Calculated properties

Na3LiH4 (space group Pm-3m) by PBEsol -> polycrystalline transverse sound velocity 4.201 km s⁻¹, θ$_D$ from the mean sound velocity 593.1 K
tetragonal PtS (space group P4$_2$/mmc), +1% uniaxial strain along [001] by PBEsol -> polycrystalline transverse sound velocity 1.833 km s⁻¹, θ$_D$ from the mean sound velocity 234.3 K
cubic AlIn$_3$ (space group Pm$\bar{3}$m) by PBEsol -> polycrystalline transverse sound velocity 0.951 km s⁻¹, θ$_D$ from the mean sound velocity 112.5 K
K₃RbF₄ (space group Pm3̄m) by PBEsol -> polycrystalline transverse sound velocity 2.400 km s⁻¹, θ$_D$ from the mean sound velocity 295.6 K
monoclinic Mg$_6$SbAs$_3$ (space group Cm) by PET-OMAD-S (machine-learned potential) -> polycrystalline transverse sound velocity 2.239 km s⁻¹, θ$_D$ from the mean sound velocity 266.1 K
rhombohedral Al$_4$C$_3$, +1% biaxial strain in the (0001) plane by PBEsol -> polycrystalline transverse sound velocity 6.161 km s⁻¹, θ$_D$ from the mean sound velocity 893.6 K
cubic Lu$_3$TiN$_4$ (space group Pm$\bar{3}$m) by PBEsol -> polycrystalline transverse sound velocity 3.919 km s⁻¹, θ$_D$ from the mean sound velocity 560.5 K
tetragonal KNaCl$_2$ (space group P4/mmm) by PBEsol -> polycrystalline transverse sound velocity 2.383 km s⁻¹, θ$_D$ from the mean sound velocity 264.4 K
cubic In$_3$BN$_4$ (space group P$\bar{4}$3m) by PBEsol -> polycrystalline transverse sound velocity 3.405 km s⁻¹, θ$_D$ from the mean sound velocity 489.1 K
tetragonal ZnCdS$_2$ (space group P$\bar{4}$m2) by PET-OMAD-S (machine-learned potential) -> polycrystalline transverse sound velocity 2.303 km s⁻¹, θ$_D$ from the mean sound velocity 275.3 K
tetragonal CdAlInSe$_4$ (space group I$\bar{4}$) by PBEsol -> polycrystalline transverse sound velocity 1.895 km s⁻¹, θ$_D$ from the mean sound velocity 210.5 K
rhombohedral ScAlN$_2$ (space group R$\bar{3}$m), -2.4% biaxial strain in the (0001) plane by PBEsol -> polycrystalline transverse sound velocity 6.479 km s⁻¹, θ$_D$ from the mean sound velocity 1013 K
tetragonal Cs$_2$IBr (space group P4/mmm) by PBEsol -> polycrystalline transverse sound velocity 1.357 km s⁻¹, θ$_D$ from the mean sound velocity 128.6 K
tetragonal LuScP$_2$O$_8$ (space group I$\bar{4}$m2) by PET-OMAD-S (machine-learned potential) -> polycrystalline transverse sound velocity 3.836 km s⁻¹, θ$_D$ from the mean sound velocity 572.9 K
cubic Ag$_3$Pb (space group Pm$\bar{3}$m) by PBE -> polycrystalline transverse sound velocity 1.226 km s⁻¹, θ$_D$ from the mean sound velocity 149.9 K
tetragonal GaAlN$_2$ (space group P4/mmm), +2.4% biaxial strain in the (001) plane by PBEsol -> polycrystalline transverse sound velocity 5.427 km s⁻¹, θ$_D$ from the mean sound velocity 853.4 K